At the mBEEF level, Al6Ni2Co3Rh (I4/mmm, No. 139) shows a net magnetization of 0.21 μB/atom.